r2SCAN run on Ir₄Fe₃W₂ (space group C2/m) finished: worst-axis ρ0λ = 17.3 ×10⁻¹⁶ Ω m², current spin polarisation P = 1 %
r2SCAN run on post-aragonite BaCO₃ finished: energy above the convex hull = 47 meV per atom, E_coh = 6.04 eV per atom, density = 4.93 g/cc [experiment: BaCO3 (witherite, Pnma): density = 4.3 g/cm³]